DFT (PBEsol) gives Ge4Sn2STe5 (P3m1) a cell volume of 318.6 Å³ and a number of formula units Z of 1.
DFT (PBE) predicts that YGa (Cmcm) has a cell volume (8 atoms) of 193.0 Å³ and a volume per atom of 24.12 Å³.
LAK gives NaCaB5O6(OH)6·5H2O (P-1) a cell volume of 671.2 Å³ and a number of formula units Z of 2.
vdW-DF2 gives CaPdBr5 (C2/c) (remark: doubtful: it relaxed to a cell whose proportions differ from the given one's by over 8%) a cell volume of 903.4 Å³ and a number of atoms in the cell of 28.
PBE+U gives Sr4Mn6O18I (I23) a cell volume (Z = 2) of 794.6 Å³.
TPSS predicts that Al2STe2 (Imm2) has a cell volume (10 atoms) of 300.7 Å³.
DFT (r2SCAN) predicts that Cu2CdO4 (I4_1/amd) has a cell volume (Z = 4) of 343.0 Å³.
HSEsol gives Zr2GaN (R-3m) a cell volume (hexagonal axes, Z = 3) of 187.4 Å³ and a volume per atom of 15.62 Å³.